- BiKNa2 in Fm-3m: PBEsol+D3(BJ) Hill-averaged Poisson ratio 0.190, polycrystalline longitudinal sound velocity 3.129 km s⁻¹, transverse wave speed cT in a polycrystalline solid 1.937 km s⁻¹, elastic Debye temperature θD 210.1 K
- LaPdSi in P213: HSE06 Hill-averaged Poisson ratio 0.364